| Compound | Symmetry | System | Method | Remark | Defect formation energy at the valence band maximum (q = +1) [eV] | Defect formation energy at the valence band maximum (q = 0) [eV] | Defect formation energy at the valence band maximum (q = -1) [eV] |
|---|---|---|---|---|---|---|---|
| Al1 Ba1 Nb1 O5 | C2/c, No. 15 | potassium atom occupying a barium lattice site (K<sub>Ba</sub>), at the defect's most favorable μ limit | r2SCAN with HSE06 band edges | further charges may be stable | 1.50 | 1.41 | 2.59 |